DFT results

ordered Hf0.5Zr1.5Zn in P4/mmm, No. 123 was studied in r²SCAN, where its single-crystal elastic constant C11 equals 159 GPa, its single-crystal elastic constant C12 equals 60.3 GPa, its single-crystal elastic constant C13 equals 100 GPa, its single-crystal elastic constant C33 equals 117 GPa, its single-crystal elastic constant C44 equals 78.7 GPa and its single-crystal elastic constant C66 equals 44.8 GPa. Within r²SCAN, ordered TiGe0.25Si0.75 in P21/m, No. 11 is found to have a single-crystal elastic constant C46 of 2.9 GPa. Ag3FSe in R3, No. 146 was studied in r²SCAN, where its single-crystal elastic constant C11 equals 76.2 GPa, its single-crystal elastic constant C12 equals 52.7 GPa, its single-crystal elastic constant C13 equals 34.5 GPa, its single-crystal elastic constant C33 equals 42.8 GPa, its single-crystal elastic constant C44 equals 12.2 GPa and its single-crystal elastic constant C14 equals 4.0 GPa. Within r²SCAN, Nb2Se3 in P21/m, No. 11 is found to have a single-crystal elastic constant C44 of 52.9 GPa, a single-crystal elastic constant C55 of 51.4 GPa, a single-crystal elastic constant C66 of 35.4 GPa, a single-crystal elastic constant C15 of 15.0 GPa, a single-crystal elastic constant C25 of 8.3 GPa and a single-crystal elastic constant C35 of 18.6 GPa.